Calculated properties

Bi$_{2}$Co$_{2}$TaSc in Pmn2$_{1}$ / HSE06 hybrid DFT / computed E$_{g}$^dir 1.08 eV / computed E$_{g}$ (with SOC) 1.01 eV / computed minimum direct band gap with spin-orbit coupling 1.06 eV
Sr3Pt2Ge4 in C2/m / r2SCAN meta-GGA / NN Pt–Ge separation 2.46 Å / NN Sr–Ge separation 3.22 Å
Sn$_{2}$MgCa$_{2}$Li$_{2}$Te$_{6}$ in R$\bar{3}$m / r²SCAN+rVV10 / D$_{calc}$ 4.94 g/cc / atomisation energy per atom 3.49 eV per atom
BiLaO$_{3}$ in R3c, C in an interstitial position / r²SCAN, against HSE06's band edges / donor transition level below the conduction band minimum 1.66 eV / acceptor level above the VBM 2.73 eV / deepest defect transition level, from the nearer of the VBM and CBM 2.03 eV
HfS$_{2}$ in R$\bar{3}$m / r²SCAN+rVV10 / axial strain ε$_{a}$ (%) at a volume strain of 1% 0.12 / percentage change in lattice constant c for a volume change of 1% 0.77
C$_{18}$H$_{32}$N$_{4}$O$_{4}$ in P$\bar{1}$ / r²SCAN+rVV10 / formation enthalpy -0.31 eV per atom
Al$_{3}$NiLuLa$_{2}$Ge$_{2}$ in Amm2 / r2SCAN meta-GGA / atomic volume 21.0 Å³ per atom
Ge$_{3}$TeSe$_{2}$ in P2$_{1}$/m / r²SCAN+rVV10 / energy above the hull (EAH) 76 meV atom⁻¹ / atomisation energy per atom 3.46 eV per atom / D$_{calc}$ 5.62 g/cc / ΔE$_{f}$ with SOC -0.104 eV per atom
CrNaRb$_{2}$H$_{6}$ in Fm$\bar{3}$m / r2SCAN meta-GGA / average spin moment per Cr atom including induced moments 3 Bohr magnetons
PdAs in P6$_{3}$/mmc / r2SCAN meta-GGA / formation enthalpy -0.29 eV per atom
ordered Na$_{1.5}$Li$_{0.5}$BeH$_{4}$ in P$\bar{3}$m1 / r²SCAN shifted to the HSE06 gap / n$_{o}$(589 nm) 1.73 / n$_{c}$(589 nm) 1.71
Rb$_{2}$Te in P6$_{3}$/mmc / r²SCAN+rVV10 / m$_{e}$* (DOS) 0.26 m_e / effective density of states for electrons at T = 300 K 3.2e+18 cm^-3 / E$_{CB2}$ − E$_{CB1}$ 1.61 eV / hole eff. mass 0.67 m_e / DOS effective mass m*$_{DOS}$ (holes) 0.76 m_e / valence-band effective DOS at 300 K 1.7e+19 cm^-3